First-principles data

At the r2SCAN level, NiRu3P4 [Pm, no. 6] shows an interband ε2 (3 eV) of 15 and an interband ε2 (5 eV) of 15.
According to HSE06, Mg2GaVO6 [R3, no. 146] has a computed band gap of 3.6 eV.
At the r2SCAN level, scheelite calcium tungstate shows a computed least direct gap of 4.60 eV.
According to r2SCAN + spin-orbit coupling, holes in BaAuScSe3 [P21/m] (remark: The undoped crystal's own electrons and holes change the coefficient by 10 μV/K or more up to 10¹⁹ per cm³ at 600 K and up to 10²⁰ at 900 K, and the second set's often at heavier doping and lower temperature too. Those values, of which some even have their sign reversed, hang on the gap, and on giving electrons and holes the same relaxation time. r2SCAN usually makes a gap too narrow. HSE06 gives these bands a gap of 0.87 eV) has a highest power factor over relaxation time (300 K) of 4.6 ×10¹⁰ W/(m K² s), a highest power factor over relaxation time (600 K) of 11 ×10¹⁰ W/(m K² s) and a highest power factor over relaxation time (900 K) of 14 ×10¹⁰ W/(m K² s).